DFT results

r2SCAN gives HfTa2Cr8Al (P3m1) a Re ε_r at 633 nm wavelength of 5.1 and an ε″(633 nm) of 36.
r²SCAN+rVV10 gives C34H22N4O8 (P-1) an effective mass of electrons along the crystallographic b axis of 5.9 m₀.
r2SCAN gives EuCuSF (P4/nmm) a separation of the two highest valence bands in the VBM spin channel of 0.00 eV and an energy distance to the opposite-spin VBM of 1.57 eV.
PBE0 predicts that Ag2CaSiS4 (Pmn21) has a calculated direct band gap of 3.949 eV.
r²SCAN+rVV10 gives a (103)-oriented Sr3Se2S surface (Immm) (Sr3Se2S termination above Sr3Se2S) a displacement of surface strontium atoms away from the middle of the slab of -0.07 Å, a displacement of surface selenium atoms away from the middle of the slab of 0.05 Å and a displacement of surface sulfur atoms away from the middle of the slab of -0.05 Å.
r²SCAN+rVV10 predicts that Pr2SnI2 (P-3m1) (remark: 4f levels left out) has a hull distance of 0.0 meV per atom, a mass density of 5.62 g/cc and a formation energy E_f calculated with spin–orbit coupling (SOC) of -1.345 eV per atom.
r²SCAN+rVV10 gives an Au(111)/NiSi2(111) stack a work of separation of 2.25 J/m2, a shortest nearest-neighbour distance across the interface of 2.40 Å and a contact potential difference (CPD) of 0.66 eV.
r2SCAN gives CoSnSb (Pmn21) a DOS at the Fermi level (SOC included) of 0.45 per eV per atom.
rev-vdW-DF2 gives Y2Te7 (Cmcm) a magnetic moment per atom of 0.00 μ_B/atom.
r²SCAN+rVV10 gives Zn2(O2)F4 (C2/m) a ΔH_f of -1.91 eV per atom.
r²SCAN+rVV10 gives Tl2HgGeTe4 (I-42m) a bulk elastic modulus of 28 GPa.
optB88-vdW predicts that Rb2Pt3S4 (Fmmm) has a ΔH_f of -0.95 eV per atom.
HSE06 gives CsKS2 (Imm2) a ΔH_f of -0.99 eV per atom.
r²SCAN+rVV10 with HSE06 band edges gives a Cu2ZnGeS4(110)/RbDyO2(10-14) junction (remark: 4f levels left out) a barrier height for holes going from Cu2ZnGeS4 to RbDyO2 of 0.74 eV and a barrier height for electrons going from RbDyO2 to Cu2ZnGeS4 of -2.63 eV.
r²SCAN+rVV10 predicts that C8H4BrN2OTl (P21/c) has a zz component of the Tl electric-field-gradient tensor in its principal axis system of 11.3 ×10²¹ V/m², a η of the EFG at Tl of 0.66, a zz component of the O electric-field-gradient tensor in its principal axis system of 19.9 ×10²¹ V/m², a η of the EFG at O of 0.73, an absolute value of eQV_zz/h at the oxygen nucleus of 12.3 MHz and a highest O NQR frequency of 3.41 MHz.
HSE06 gives In4GaP2Sb3 (R3m) (-1% biaxial strain in the (0001) plane) an energy relative to the unstrained structure of 2.170 meV per atom and an average in-plane stress (tensile positive) of -1.179 GPa.
rigid-ion Morse (force field) predicts that zinc metatitanate (P-1) has an atomic volume of 14.1 Å³/atom.
HSE06 predicts that MnGaGe (P4/nmm) (remark: without LO-TO splitting) has a top zone-centre optical mode of 241 cm^-1.
r2SCAN predicts that TaAuZn2 (P4mm) has a calculated band gap E_g of 0.00 eV.
r²SCAN+rVV10 gives ErNbN2 (P63/mmc) a bulk elastic modulus of 262 GPa.
TASK predicts that MgCdZn2Te4 (I-4) has an electron effective mass m* of 0.18 m₀.
r2SCAN predicts that UPt (Cmcm) has a stiffness matrix element C11 of 157 GPa, a stiffness matrix element C12 of 101 GPa, a stiffness matrix element C13 of 108 GPa, a stiffness matrix element C22 of 149 GPa, a stiffness matrix element C23 of 88.6 GPa and a stiffness matrix element C33 of 151 GPa.
r2SCAN predicts that SmHoY2N4 (P2/m) has a ΔH_f of -1.91 eV per atom.
MACE-MPA-0 (machine-learned potential) gives HfMoInN (P-3m1) (remark: without LO-TO splitting) a top zone-centre optical mode of 378 cm^-1.